We ran r2SCAN+rVV10 on Heusler Ru2HfSn in Fm-3m and found that its volume of the unit cell is 260.0 Å³, its number of atoms in the cell is 16 and its volume per atom is 16.25 Å³.
We ran r²SCAN on Mn8Si in R-3m and found that its volume of the unit cell (hexagonal axes) is 372.9 Å³ and its number of atoms in the cell is 27.
When tetragonal Sr2TiPbO6 in I4/m is calculated with GGA-PBE, the volume of the unit cell (20 atoms) is 272.8 Å³.
When Ti4Si3Ge in Pmmm is calculated with GGA-PBE, the volume of the unit cell is 120.2 Å³ and the number of formula units Z is 1.